First-principles data

Compound; System; Method; Calculated Eg (direct) [eV]; observed
B3 aluminium phosphide; (001) biaxial strain, ε = -1.5%; GW (G0W0 from PBE); 4.278; unstrained AlP (cubic, F-43m): smallest direct gap = 3.6 eV (4.2 K, at Γ point)